r²SCAN predicts that Sc3NbPd12 (P4/mmm) has a V/N of 15.6 Å^3/atom.
r2SCAN+U predicts that Pb2MgNpO6 (C2/m) has a magnitude of the Np spin magnetic moment with spin-orbit coupling of 0.91 Bohr magnetons.
r²SCAN gives VNi14Ge (P4/mmm) a principal EFG component V_zz at the V site of -1.12 ×10²¹ V/m², a η_Q(V) of 0.00, a modulus of the vanadium nuclear quadrupole coupling e²Qq/h of 1.41 MHz, a highest nuclear quadrupole resonance frequency of vanadium of 0.301 MHz, a principal EFG component V_zz at the Ge site of -0.24 ×10²¹ V/m² and a η_Q(Ge) of 0.00.
r²SCAN gives BiMg2AlO6 (R3) an elastic stiffness constant C11 of 316 GPa, an elastic stiffness constant C12 of 115 GPa, an elastic stiffness constant C13 of 98.0 GPa, an elastic stiffness constant C33 of 294 GPa, an elastic stiffness constant C44 of 97.9 GPa and an elastic stiffness constant C14 of 6.3 GPa.
r2SCAN+rVV10 gives NaTlO (Pmmn) a m_dh* of 1.6 m₀, a hole effective density of states (Nv) at room temperature of 5.1e+19 cm⁻³ and a VB1–VB2 splitting of 1.54 eV.
rVV10 gives C4H8N10O8 (P-1) (at 1.5 gigapascals) (remark: doubtful) a CBM effective mass of 4.47 m₀.
r2SCAN+rVV10 with HSE06 band edges gives a hexagonal gallium nitride (10-10)/tantalum borate (110) junction a VBO (film − the substrate) of 2.88 eV and a CBO (film − the substrate) of 0.79 eV.
PBEsol predicts that MgPd2Ga (P4/mmm) has a bulk modulus B_0 of 125 GPa.
r²SCAN predicts that La2Ni4GeSi3 (P-4m2) has a Ni–Si nearest-neighbor distance of 2.36 Å, a Ni–Ge nearest-neighbor distance of 2.39 Å and a La–Ni nearest-neighbor distance of 3.14 Å.
r2SCAN with HSE06 band edges gives Mg on Ga's site in GaVO4 (Cmcm) (remark: further charges may be stable) an E_ZPL (electron capture, initial charge 0) of 4.07 eV, a relaxation energy E_rel (electron capture, initial charge 0) of 0.92 eV, an avg. phonon energy (e⁻ capture at q = 0) of 86 meV, a lower-bound Huang-Rhys factor for capture of an electron by the defect with charge 0 of 10.7, a classical energy barrier to non-radiative electron capture by the defect in charge state 0 of 2.70 eV and a PL peak position for radiative electron capture by the 0 charge state of 3.15 eV.
r²SCAN gives La6Ru2Zn (C2/m) a CIELAB lightness L* of 81, a CIELAB a* of -1, a CIELAB b* (+ yellow, − blue) of 1 and a CIE 1976 a,b chroma of 2.
r2SCAN+U gives K4Fe2O5 (P2_1/c) an electron occupation of the 3p subshell per potassium atom of 5.9, a centre of gravity of the occupied K 3p states with respect to the top of the valence band of -12.65 eV, an electron occupation of the 3d subshell per iron atom of 5.8, a centre of gravity of the occupied Fe 3d states with respect to the top of the valence band of -4.69 eV, an electron occupation of the 2p subshell per oxygen atom of 5.2 and a centre of gravity of the occupied O 2p states with respect to the top of the valence band of -1.76 eV.